Simulation summary

monoclinic La$_{2}$Ag$_{3}$Ga (Cm, #8); PET-OMat-S (machine-learned potential); volume of the unit cell (Z = 2) 291.4 Å³
rhombohedral LiNbTeO$_{6}$ (R3, #146); r2SCAN meta-GGA; conventional cell volume (hexagonal axes) 305.3 Å³; number of formula units Z 3
tetragonal Ta$_{2}$Au$_{2}$Ge (P4/m, #83); r2SCAN meta-GGA; conventional cell volume 1389 Å³; number of atoms in the cell 80
La2Rh3Pt (R-3m); revTPSS; volume of the conventional unit cell (hexagonal axes) 333.7 Å³; number of formula units Z 3
FeCo3Sn8 (P422); r2SCAN meta-GGA (remark: doubtful: a missing or small moment may come from starting with too little spin, or none); cell volume (Z = 1) 216.3 Å³
CuLi4O6Te (C2/m, monoclinic); r2SCAN meta-GGA; volume of the conventional unit cell (Z = 2) 238.3 Å³
orthorhombic Ba$_{5}$Bi$_{2}$Sb (Pbam, #55); r²SCAN+rVV10; unit cell volume 702.9 Å³; number of formula units Z 2
trigonal Li$_{2}$Ta$_{7}$C$_{6}$N$_{2}$ (P$\bar{3}$m1, #164); r2SCAN meta-GGA; unit-cell volume (17 atoms) 199.1 Å³
Nb2Cr2Mn2Ga3C3 (C2/c); r2SCAN meta-GGA; cell volume 591.8 Å³; number of atoms in the cell 48
orthorhombic PtTe$_{5}$ (Cmmm, #65); MACE-MPA-0 (machine-learned potential); volume of the unit cell 367.5 Å³; number of formula units Z 2
orthorhombic Sr$_{2}$Rh$_{3}$Sb$_{4}$ (Fmmm, #69); MACE-MPA-0 (machine-learned potential); unit cell volume 894.8 Å³; number of formula units Z 4
orthorhombic Ho$_{2}$Te$_{5}$ (Cmcm, #63); r²SCAN+rVV10; cell volume V (28 atoms) 813.4 Å³; volume per atom 29.05 Å³
monoclinic Cu$_{3}$TiO$_{4}$ (P2/m, #10); r²SCAN+U+rVV10; unit cell volume 90.64 Å³; number of atoms in the cell 8
tetragonal La$_{2}$RhAl$_{4}$Ge$_{2}$ (I4/mmm, #139); r2SCAN meta-GGA; volume of the conventional unit cell 376.1 Å³; number of atoms in the cell 18
orthorhombic TiFe$_{2}$B$_{4}$ (Immm, #71); DFT (PBEsol); unit cell volume 113.3 Å³; number of formula units Z 2
monoclinic CuSn$_{2}$As$_{3}$ (Cc, #9); r2SCAN meta-GGA; unit cell volume 613.7 Å³; number of formula units Z 4
monoclinic Nd$_{2}$Ti$_{2}$O$_{7}$ (P2$_{1}$, #4); revPBE; volume of the unit cell (Z = 4) 573.3 Å³
orthorhombic Y$_{2}$Ni$_{2}$In (Immm, #71); r2SCAN meta-GGA; cell volume (10 atoms) 199.6 Å³
monoclinic Si$_{3}$GeC$_{6}$ (Cm, #8); DFT (PBEsol); volume of the unit cell (20 atoms) 200.4 Å³
tetragonal V$_{2}$Mn$_{5}$Co$_{2}$Al$_{3}$ (I4mm, #107); r2SCAN meta-GGA; unit cell volume 312.0 Å³; number of atoms in the cell 24
wurtz-stannite Ag$_{2}$CdSiS$_{4}$; PBEsol+D3(BJ); unit cell volume 331.7 Å³; number of atoms in the cell 16
triclinic C$_{4}$N$_{5}$Se$_{3}$ (P$\bar{1}$, #2); r²SCAN+D3(BJ); cell volume V 350.1 Å³; number of formula units Z 2; volume per atom 14.59 Å³
monoclinic MoO$_{3}$ (Cm, #8); r²SCAN+D4; conventional cell volume (8 atoms) 128.1 Å³; volume per atom 16.01 Å³
zinc-blende AlAs (F-43m); GFN1-xTB (tight binding); unit-cell volume (8 atoms) 173.7 Å³
rhombohedral MgZnHf$_{2}$O$_{6}$ (R3, #146); DFT (PBEsol); cell volume V (hexagonal axes) 343.1 Å³; number of formula units Z 3
triclinic C$_{13}$H$_{13}$FN$_{2}$OS (P$\bar{1}$, #2); r²SCAN+rVV10; unit cell volume 639.2 Å³; number of atoms in the cell 62
orthorhombic HfTi$_{2}$VO$_{8}$ (Immm, #71); DFT (PBEsol); volume of the conventional unit cell 256.4 Å³; number of atoms in the cell 24
orthorhombic Ga$_{2}$AlNAs$_{2}$ (Imm2, #44); PET-OMat-S (machine-learned potential); volume of the unit cell (Z = 2) 224.2 Å³
orthorhombic InI$_{2}$ (Pnna, #52); PET-OMAD-S (machine-learned potential); unit cell volume (24 atoms) 979.1 Å³; volume per atom 40.80 Å³
rhombohedral TiVC$_{2}$ (R$\bar{3}$m, #166); DFT (PBE); unit cell volume (hexagonal axes, 12 atoms) 114.9 Å³
triclinic GdCd$_{11}$O$_{7}$NS$_{4}$ (P1, #1); r2SCAN meta-GGA; unit cell volume (Z = 1) 457.0 Å³
RaLaMn2O5 (Pmc21); r2SCAN meta-GGA; conventional cell volume (Z = 2) 256.1 Å³